compound  symmetry  experiment  functional  result
Sr3Ga2Ge2  Immm  -  r²SCAN  ΔE_hull 0.0 meV/atom; E_coh per atom 3.39 eV per atom; density of states at the Fermi level 0.26 per eV per atom; bare linear specific-heat coefficient γb 4.27 mJ/(mol K²); ρ 4.73 g/cm^3
Ca₄ScNb₃N₈  R-3m, No. 166  -  r²SCAN  ΔE_hull 39 meV/atom; E_coh per atom 5.86 eV per atom; density of states at the Fermi level 0.22 per eV per atom; bare linear specific-heat coefficient γb 8.2 mJ/(mol K²); ρ 5.05 g/cm^3
ThRu₂Si₂  I4/mmm, No. 139  -  r²SCAN  ΔE_hull 0.0 meV/atom; E_coh per atom 6.57 eV per atom; density of states at the Fermi level 0.45 per eV per atom; bare linear specific-heat coefficient γb 5.30 mJ/(mol K²); ρ 9.44 g/cm^3; energy of formation including the spin-orbit interaction -0.997 eV per atom
Tl₃PuBr₂Cl₆  C2/m, No. 12  -  r2SCAN+rVV10  ΔE_hull 90 meV/atom; E_coh per atom 3.22 eV per atom; density of states at the Fermi level 0.53 per eV per atom; bare linear specific-heat coefficient γb 15.1 mJ/(mol K²); ρ 5.26 g/cm^3; energy of formation including the spin-orbit interaction -1.383 eV per atom
CaAuZn₃  I4mm, No. 107  -  r²SCAN  ΔE_hull 37 meV/atom; E_coh per atom 2.39 eV per atom; density of states at the Fermi level 0.43 per eV per atom; bare linear specific-heat coefficient γb 5.10 mJ/(mol K²); ρ 7.51 g/cm^3; energy of formation including the spin-orbit interaction -0.418 eV per atom
Sc5Ru4Zn  P4/mmm  -  r²SCAN  ΔE_hull 18 meV/atom; E_coh per atom 5.25 eV per atom; density of states at the Fermi level 0.61 per eV per atom; bare linear specific-heat coefficient γb 14.3 mJ/(mol K²); ρ 6.87 g/cm^3
Sr₃Ag₂Al₉  Immm, No. 71  -  r²SCAN  ΔE_hull 55 meV/atom; E_coh per atom 3.34 eV per atom; density of states at the Fermi level 0.22 per eV per atom; bare linear specific-heat coefficient γb 7.3 mJ/(mol K²); ρ 3.96 g/cm^3
Nb₂Ru₅B₂Sb  P4/mbm, No. 127  -  r²SCAN  ΔE_hull 0.0 meV/atom; E_coh per atom 6.39 eV per atom; density of states at the Fermi level 0.19 per eV per atom; bare linear specific-heat coefficient γb 4.6 mJ/(mol K²); ρ 10.39 g/cm^3; energy of formation including the spin-orbit interaction -0.458 eV per atom
dimolybdenum nitride (Mo₂N)  R-3m, No. 166  Mo2N (fcc, Fm-3m): density 9.46 g/cm³  r²SCAN  ΔE_hull 60 meV/atom; E_coh per atom 5.65 eV per atom; density of states at the Fermi level 0.53 per eV per atom; bare linear specific-heat coefficient γb 3.78 mJ/(mol K²); ρ 9.53 g/cm^3
Pd2Pt8Ga  C2/m  -  r²SCAN  ΔE_hull 14 meV/atom; E_coh per atom 5.32 eV per atom; density of states at the Fermi level 1.07 per eV per atom; bare linear specific-heat coefficient γb 27.7 mJ/(mol K²); ρ 18.44 g/cm^3; energy of formation including the spin-orbit interaction -0.170 eV per atom
PtCrRhO₆  P-31c, No. 163  -  r²SCAN  ΔE_hull 85 meV/atom; E_coh per atom 4.69 eV per atom; density of states at the Fermi level 0.53 per eV per atom; bare linear specific-heat coefficient γb 11.34 mJ/(mol K²); ρ 8.20 g/cm^3; energy of formation including the spin-orbit interaction -1.184 eV per atom
Ca₈Rh₃Pd₂  Cmmm, No. 65  -  r²SCAN  ΔE_hull 75 meV/atom; E_coh per atom 3.55 eV per atom; density of states at the Fermi level 0.53 per eV per atom; bare linear specific-heat coefficient γb 16.4 mJ/(mol K²); ρ 4.19 g/cm^3
Ca₂Zn₁₆Al  R3m, No. 160  -  r²SCAN  ΔE_hull 16 meV/atom; E_coh per atom 1.86 eV per atom; density of states at the Fermi level 0.23 per eV per atom; bare linear specific-heat coefficient γb 10.3 mJ/(mol K²); ρ 6.35 g/cm^3
Ba₂TiSeS₃  Immm, No. 71  -  r2SCAN+rVV10  ΔE_hull 78 meV/atom; E_coh per atom 5.07 eV per atom; density of states at the Fermi level 0.03 per eV per atom; bare linear specific-heat coefficient γb 0.56 mJ/(mol K²); ρ 4.49 g/cm^3
iron distannide (FeSn₂)  Fddd, No. 70  -  r²SCAN  ΔE_hull 159 meV/atom; E_coh per atom 3.57 eV per atom; density of states at the Fermi level 0.40 per eV per atom; bare linear specific-heat coefficient γb 2.85 mJ/(mol K²); ρ 8.25 g/cm^3; energy of formation including the spin-orbit interaction 0.163 eV per atom
Hf₃PdSb₇  Pnma, No. 62  -  r²SCAN  ΔE_hull 5 meV/atom; E_coh per atom 4.20 eV per atom; density of states at the Fermi level 0.29 per eV per atom; bare linear specific-heat coefficient γb 7.5 mJ/(mol K²); ρ 9.73 g/cm^3; energy of formation including the spin-orbit interaction -0.471 eV per atom